{"compound": "barium lead telluride (BaPb3Te4)", "space_group": "No. 65", "method": "r2SCAN+rVV10", "effective hole mass mh* along the direction of largest mass [m0]": 0.59, "separation ΔE between the top valence band and the next lower band at the hole band edge [eV]": 0.44, "minimum energy spacing between the highest and second-highest valence bands near the band edge [eV]": 0.04, "depth of the highest opposite-spin valence state below the valence band maximum [eV]": 0.00}